Calculations on AlErPd (space group No. 189) with r2SCAN yield a bulk elastic modulus of 107 GPa.
Calculations on LiGdHg22Cd8S32 (space group P1) with r²SCAN+rVV10 yield a bulk elastic modulus of 59 GPa.
Calculations on As₂MoO₉Rb₂ (space group No. 2) with r2SCAN yield a bulk elastic modulus of 28 GPa.
With r2SCAN, we obtain for La2ScInO6 (space group P21/c) a bulk elastic modulus of 163 GPa.
With r2SCAN, we obtain for AlB₄Nb (space group No. 191) a bulk elastic modulus of 235 GPa.
Calculations on ScTe₂ (space group No. 71) with r²SCAN+rVV10 yield a bulk elastic modulus of 55 GPa.
Calculations on Sr2Ge2Bi (space group Cmmm) with r²SCAN+rVV10 yield a bulk elastic modulus of 46 GPa.
Calculations on CGe₂LaMo₂ (space group No. 123) with HSE06 yield a bulk elastic modulus of 173 GPa.
With r²SCAN+U+rVV10, we obtain for Ni₅O₆ (space group No. 12) a bulk elastic modulus of 172 GPa.
Calculations on Cd4ZnS5 (space group R3m) with r2SCAN yield a bulk elastic modulus of 63 GPa.
With r²SCAN+rVV10, we obtain for ordered MgTe₀.₂Se₀.₈ (space group No. 156) a bulk elastic modulus of 48 GPa.
Calculations on C26H24N2O4 (space group P-1) with r²SCAN+rVV10 yield a bulk elastic modulus of 13 GPa.
With r²SCAN+U, we obtain for CrO(PO4) (space group Cc) a bulk elastic modulus of 57 GPa.
With PBEsol, we obtain for La₃LuS₄ (space group No. 65) a bulk elastic modulus of 94 GPa.
Calculations on AlGaInS₆Sc (space group No. 146) with r2SCAN yield a bulk elastic modulus of 73 GPa.
With r2SCAN, we obtain for Sc6In2B (space group Fm-3m) a bulk elastic modulus of 70 GPa.
Calculations on AgCa₂Ge₄Pd₃ (space group No. 115) with r2SCAN yield a bulk elastic modulus of 94 GPa.
With r2SCAN, we obtain for ZrTiZn (space group P4/nmm) a bulk elastic modulus of 104 GPa.
Calculations on Zn2SnSiO6 (space group R3) with SevenNet-0 (machine-learned potential) yield a bulk elastic modulus of 200 GPa.